DFT results

## Ba1 Ga1 Ge1 H1 (P3m1)
r²SCAN results
position of the strongest infrared absorption band: 863 cm⁻¹
intensity of the strongest IR band: 4252 km/mol
total IR intensity: 8306 km/mol
max. polar LO freq.: 1286 cm⁻¹

## zinc titanium niobium oxide (ZnTiNb$_2$O$_8$) (P2)
r²SCAN results
position of the strongest infrared absorption band: 526 cm⁻¹
intensity of the strongest IR band: 2940 km/mol
total IR intensity: 21740 km/mol
max. polar LO freq.: 850 cm⁻¹

## Br2 Ca3 O4 Si1 (P$\bar{1}$)
r²SCAN results
position of the strongest infrared absorption band: 936 cm⁻¹
intensity of the strongest IR band: 763 km/mol
total IR intensity: 5155 km/mol
max. polar LO freq.: 977 cm⁻¹

## K3TmV2O8 (P-3m1)
r²SCAN results
position of the strongest infrared absorption band: 763 cm⁻¹
intensity of the strongest IR band: 6146 km/mol
total IR intensity: 10784 km/mol
max. polar LO freq.: 1011 cm⁻¹

## cesium gold oxide (Cs$_7$Au$_5$O$_2$) (Immm)
r²SCAN results
position of the strongest infrared absorption band: 504 cm⁻¹
intensity of the strongest IR band: 1148 km/mol
total IR intensity: 2353 km/mol
max. polar LO freq.: 531 cm⁻¹

## As1 Bi1 Se3 (R3m)
r²SCAN+rVV10 and r²SCAN results
position of the strongest infrared absorption band: 31 cm⁻¹
intensity of the strongest IR band: 2390 km/mol
total IR intensity: 4140 km/mol
max. polar LO freq.: 221 cm⁻¹

## LiInMo$_2$O$_8$ (lithium indium double molybdate) (C2/c)
r²SCAN results
position of the strongest infrared absorption band: 546 cm⁻¹
intensity of the strongest IR band: 1508 km/mol
total IR intensity: 11530 km/mol
max. polar LO freq.: 972 cm⁻¹

## MgFeO(BO3) (Pnma)
r²SCAN+U and HSE06 results
position of the strongest infrared absorption band: 1158 cm⁻¹
intensity of the strongest IR band: 1397 km/mol
total IR intensity: 5941 km/mol
max. polar LO freq.: 1469 cm⁻¹